First-principles data

With r²SCAN, we obtain for LaPdAu3 (P21/m) a real part of the dielectric constant at a wavelength of 633 nm of 0.53 and an absorptive part ε<sub>2</sub> of the complex permittivity for 633 nm light of 14. With r²SCAN, we obtain for YbNi<sub>2</sub>Zn<sub>3</sub> (P6/mmm) a real part of the dielectric constant at a wavelength of 633 nm of -5.4 and an absorptive part ε<sub>2</sub> of the complex permittivity for 633 nm light of 13. With r²SCAN, we obtain for Ca3NiGe3 (C2/m) a real part of the dielectric constant at a wavelength of 633 nm of 8.0 and an absorptive part ε<sub>2</sub> of the complex permittivity for 633 nm light of 15. With r²SCAN, we obtain for Y<sub>3</sub>Ni<sub>2</sub>Si<sub>2</sub> (Immm) a real part of the dielectric constant at a wavelength of 633 nm of -3.8 and an absorptive part ε<sub>2</sub> of the complex permittivity for 633 nm light of 14. With r²SCAN, we obtain for La<sub>2</sub>PtCu<sub>3</sub>Sn<sub>4</sub> (P-4m2) a real part of the dielectric constant at a wavelength of 633 nm of -2.7 and an absorptive part ε<sub>2</sub> of the complex permittivity for 633 nm light of 19. With r²SCAN, we obtain for HfPdGa<sub>2</sub> (Pnma) a real part of the dielectric constant at a wavelength of 633 nm of 12 and an absorptive part ε<sub>2</sub> of the complex permittivity for 633 nm light of 28. Calculations on Ti<sub>4</sub>FeN<sub>2</sub> (Cmcm) with r²SCAN yield a real part of the dielectric constant at a wavelength of 633 nm of 2.4 and an absorptive part ε<sub>2</sub> of the complex permittivity for 633 nm light of 25. With r²SCAN, we obtain for La<sub>2</sub>Rh<sub>3</sub>IrGa<sub>4</sub> (P-4m2) a real part of the dielectric constant at a wavelength of 633 nm of 0.21 and an absorptive part ε<sub>2</sub> of the complex permittivity for 633 nm light of 19.